r2SCAN+rVV10 predicts that the (100) surface of Ag2TeS3 in Cmc21 (ending in S over Ag) has a direction-averaged surface stress (tensile positive) of -0.4 N/m.
vdW-DF-cx predicts that FeCu2Al4 in R-3m (R-3m order with 50% unlike pairs) (remark: doubtful: it includes the strain energy of another functional's geometry) has a ΔE$_f$ of -0.19 eV atom⁻¹.
evGW0@r2SCAN gives LaSH in P-6m2 (at 9 GPa) a computed minimum direct band gap of 4.094 eV.
r2SCAN-L predicts that MoPd4 in I4/m (+1% biaxial strain in the (001) plane) has an electronic density of states near the Fermi level (within about 0.2 eV) of 0.842 states/eV per atom, a strain-induced change in total energy of 1.907 meV/atom and an average in-plane normal stress (+ tensile, − compressive) of 1.989 GPa.